DFT results

cubic GaCoMnV (P-43m, No. 215)
functional: r2SCAN
E_hull: 53 meV/atom
cohesive energy: 4.13 eV atom⁻¹
D(E_F): 0.52 per eV per atom
bare electronic specific heat coefficient γ: 4.88 mJ/(mol K²)
theoretical density: 7.92 g/cm³

tetragonal Ag6GeO8S (I41/amd, No. 141)
functional: r2SCAN
E_hull: 0.0 meV/atom
cohesive energy: 3.78 eV atom⁻¹
D(E_F): 0.02 per eV per atom
bare electronic specific heat coefficient γ: 0.8 mJ/(mol K²)
theoretical density: 6.55 g/cm³

orthorhombic ScY2Te3 (Immm, No. 71)
functional: r2SCAN+rVV10
E_hull: 56 meV/atom
cohesive energy: 4.85 eV atom⁻¹
D(E_F): 0.60 per eV per atom
bare electronic specific heat coefficient γ: 8.40 mJ/(mol K²)
theoretical density: 6.05 g/cm³
SOC-corrected formation energy: -1.441 eV atom⁻¹

tetragonal SnGaRh4Mg2 (P4/mmm, No. 123)
functional: r2SCAN
E_hull: 0.0 meV/atom
cohesive energy: 4.62 eV atom⁻¹
D(E_F): 0.19 per eV per atom
bare electronic specific heat coefficient γ: 3.68 mJ/(mol K²)
theoretical density: 9.17 g/cm³
SOC-corrected formation energy: -0.707 eV atom⁻¹

orthorhombic In3PtSr (Pnma, No. 62)
functional: r2SCAN
E_hull: 30 meV/atom
cohesive energy: 3.59 eV atom⁻¹
D(E_F): 0.31 per eV per atom
bare electronic specific heat coefficient γ: 3.65 mJ/(mol K²)
theoretical density: 8.36 g/cm³
SOC-corrected formation energy: -0.651 eV atom⁻¹

monoclinic SnIn5Pt3 (C2/c, No. 15)
functional: r2SCAN
E_hull: 0.0 meV/atom
cohesive energy: 4.18 eV atom⁻¹
D(E_F): 0.34 per eV per atom
bare electronic specific heat coefficient γ: 7.29 mJ/(mol K²)
theoretical density: 10.77 g/cm³
SOC-corrected formation energy: -0.578 eV atom⁻¹

monoclinic Y4AsP2Se (P2/m, No. 10)
functional: r2SCAN
E_hull: 0.0 meV/atom
cohesive energy: 5.55 eV atom⁻¹
D(E_F): 0.21 per eV per atom
bare electronic specific heat coefficient γ: 3.92 mJ/(mol K²)
theoretical density: 5.03 g/cm³

BaScPt2Zn (I-4m2)
functional: r2SCAN
E_hull: 60 meV/atom
cohesive energy: 4.69 eV atom⁻¹
D(E_F): 0.55 per eV per atom
bare electronic specific heat coefficient γ: 6.45 mJ/(mol K²)
theoretical density: 9.51 g/cm³
SOC-corrected formation energy: -0.883 eV atom⁻¹

hexagonal In3AuPd2Mg3 (P-62m, No. 189)
functional: r2SCAN
E_hull: 26 meV/atom
cohesive energy: 3.16 eV atom⁻¹
D(E_F): 0.23 per eV per atom
bare electronic specific heat coefficient γ: 4.86 mJ/(mol K²)
theoretical density: 8.18 g/cm³
SOC-corrected formation energy: -0.503 eV atom⁻¹

tetragonal CuPtNiFe (I-4m2, No. 119)
functional: r2SCAN
E_hull: 9 meV/atom
cohesive energy: 4.93 eV atom⁻¹
D(E_F): 0.43 per eV per atom
bare electronic specific heat coefficient γ: 4.08 mJ/(mol K²)
theoretical density: 12.45 g/cm³
SOC-corrected formation energy: -0.199 eV atom⁻¹

orthorhombic Pt2BaSi2 (Fddd, No. 70)
functional: r2SCAN
E_hull: 81 meV/atom
cohesive energy: 5.50 eV atom⁻¹
D(E_F): 0.49 per eV per atom
bare electronic specific heat coefficient γ: 5.80 mJ/(mol K²)
theoretical density: 8.85 g/cm³
SOC-corrected formation energy: -0.939 eV atom⁻¹

monoclinic Mg5AgS6 (C2/m, No. 12)
functional: r2SCAN
E_hull: 71 meV/atom
cohesive energy: 3.77 eV atom⁻¹
D(E_F): 0.36 per eV per atom
bare electronic specific heat coefficient γ: 10.2 mJ/(mol K²)
theoretical density: 3.26 g/cm³

FeRuPt14 (Amm2)
functional: r2SCAN
E_hull: 63 meV/atom
cohesive energy: 5.69 eV atom⁻¹
D(E_F): 1.31 per eV per atom
bare electronic specific heat coefficient γ: 49.4 mJ/(mol K²)
theoretical density: 19.84 g/cm³
SOC-corrected formation energy: -0.030 eV atom⁻¹

monoclinic Sn3CuLa3 (C2/m, No. 12)
functional: r2SCAN
E_hull: 33 meV/atom
cohesive energy: 4.42 eV atom⁻¹
D(E_F): 0.46 per eV per atom
bare electronic specific heat coefficient γ: 7.49 mJ/(mol K²)
theoretical density: 6.89 g/cm³
SOC-corrected formation energy: -0.782 eV atom⁻¹

rhombohedral AgMn3B4O12 (R32, No. 155)
functional: r2SCAN+U
E_hull: 54 meV/atom
D(E_F): 0.10 per eV per atom
bare electronic specific heat coefficient γ: 4.6 mJ/(mol K²)
theoretical density: 4.39 g/cm³

tetragonal Al5V2 (P4/mbm, No. 127)
functional: r2SCAN
E_hull: 78 meV/atom
cohesive energy: 4.15 eV atom⁻¹
D(E_F): 0.30 per eV per atom
bare electronic specific heat coefficient γ: 4.90 mJ/(mol K²)
theoretical density: 3.50 g/cm³

La2Zn4Ga3Ge (P-4m2)
functional: r2SCAN
E_hull: 29 meV/atom
cohesive energy: 3.17 eV atom⁻¹
D(E_F): 0.31 per eV per atom
bare electronic specific heat coefficient γ: 7.2 mJ/(mol K²)
theoretical density: 6.97 g/cm³

monoclinic Ta2TeSe2 (P21/m, No. 11)
functional: r2SCAN
E_hull: 13 meV/atom
cohesive energy: 5.36 eV atom⁻¹
D(E_F): 0.39 per eV per atom
bare electronic specific heat coefficient γ: 4.55 mJ/(mol K²)
theoretical density: 9.79 g/cm³
SOC-corrected formation energy: -0.711 eV atom⁻¹

orthorhombic Ta8B11 (Imm2, No. 44)
functional: r2SCAN
E_hull: 18 meV/atom
cohesive energy: 7.74 eV atom⁻¹
D(E_F): 0.23 per eV per atom
bare electronic specific heat coefficient γ: 10.3 mJ/(mol K²)
theoretical density: 13.21 g/cm³
SOC-corrected formation energy: -0.802 eV atom⁻¹

orthorhombic Cr6V5Ta (Cmmm, No. 65)
functional: r2SCAN
E_hull: 87 meV/atom
cohesive energy: 4.30 eV atom⁻¹
D(E_F): 0.91 per eV per atom
bare electronic specific heat coefficient γ: 25.8 mJ/(mol K²)
theoretical density: 7.81 g/cm³
SOC-corrected formation energy: 0.050 eV atom⁻¹

La5Ru2Sb (I4/mcm)
functional: r2SCAN
E_hull: 49 meV/atom
cohesive energy: 4.94 eV atom⁻¹
D(E_F): 0.89 per eV per atom
bare electronic specific heat coefficient γ: 16.80 mJ/(mol K²)
theoretical density: 7.38 g/cm³
SOC-corrected formation energy: -0.594 eV atom⁻¹

monoclinic Ca2C2At (C2/c, No. 15)
functional: r2SCAN
E_hull: 63 meV/atom
D(E_F): 0.55 per eV per atom
bare electronic specific heat coefficient γ: 6.45 mJ/(mol K²)
theoretical density: 4.46 g/cm³
SOC-corrected formation energy: -0.557 eV atom⁻¹

hexagonal Au2Cu6Rh (P6/mmm, No. 191)
functional: r2SCAN
E_hull: 84 meV/atom
cohesive energy: 3.91 eV atom⁻¹
D(E_F): 0.39 per eV per atom
bare electronic specific heat coefficient γ: 8.37 mJ/(mol K²)
theoretical density: 12.23 g/cm³
SOC-corrected formation energy: 0.037 eV atom⁻¹

tetragonal YLaSr2 (P4mm, No. 99)
functional: r2SCAN
E_hull: 99 meV/atom
cohesive energy: 2.81 eV atom⁻¹
D(E_F): 0.74 per eV per atom
bare electronic specific heat coefficient γ: 6.96 mJ/(mol K²)
theoretical density: 3.72 g/cm³

Ti8CoGa2 (Immm)
functional: r2SCAN
E_hull: 79 meV/atom
cohesive energy: 4.60 eV atom⁻¹
D(E_F): 0.59 per eV per atom
bare electronic specific heat coefficient γ: 15.4 mJ/(mol K²)
theoretical density: 5.43 g/cm³

tetragonal Sn2AgPdBa (I-4m2, No. 119)
functional: r2SCAN
E_hull: 39 meV/atom
cohesive energy: 3.67 eV atom⁻¹
D(E_F): 0.48 per eV per atom
bare electronic specific heat coefficient γ: 5.70 mJ/(mol K²)
theoretical density: 7.53 g/cm³
SOC-corrected formation energy: -0.558 eV atom⁻¹

monoclinic Hf2Te3 (P21/m, No. 11)
functional: r2SCAN+rVV10
E_hull: 9 meV/atom
cohesive energy: 5.09 eV atom⁻¹
D(E_F): 0.20 per eV per atom
bare electronic specific heat coefficient γ: 2.35 mJ/(mol K²)
theoretical density: 8.83 g/cm³
SOC-corrected formation energy: -0.903 eV atom⁻¹

monoclinic GaPt6Ba2Sb (C2/m, No. 12)
functional: r2SCAN
E_hull: 51 meV/atom
cohesive energy: 5.11 eV atom⁻¹
D(E_F): 0.31 per eV per atom
bare electronic specific heat coefficient γ: 7.4 mJ/(mol K²)
theoretical density: 11.8 g/cm³
SOC-corrected formation energy: -0.714 eV atom⁻¹

monoclinic ZrNp2Tl3S6 (C2/m, No. 12)
functional: r2SCAN+rVV10
E_hull: 78 meV/atom
cohesive energy: 4.86 eV atom⁻¹
D(E_F): 0.28 per eV per atom
bare electronic specific heat coefficient γ: 8.0 mJ/(mol K²)
theoretical density: 7.44 g/cm³
SOC-corrected formation energy: -1.345 eV atom⁻¹

monoclinic Pd8Nb2Ti (C2/m, No. 12)
functional: r2SCAN
E_hull: 83 meV/atom
cohesive energy: 5.01 eV atom⁻¹
D(E_F): 0.57 per eV per atom
bare electronic specific heat coefficient γ: 14.7 mJ/(mol K²)
theoretical density: 10.63 g/cm³

cubic Ni4MnEr (F-43m, No. 216)
functional: r2SCAN
E_hull: 8 meV/atom
D(E_F): 0.82 per eV per atom
bare electronic specific heat coefficient γ: 11.52 mJ/(mol K²)
theoretical density: 9.48 g/cm³
M_tot (excl. 4f): 5.62 μB per formula unit

orthorhombic PtNi4Fe3 (Pmma, No. 51)
functional: r2SCAN
E_hull: 51 meV/atom
cohesive energy: 4.92 eV atom⁻¹
D(E_F): 0.52 per eV per atom
bare electronic specific heat coefficient γ: 9.84 mJ/(mol K²)
theoretical density: 10.59 g/cm³
SOC-corrected formation energy: -0.135 eV atom⁻¹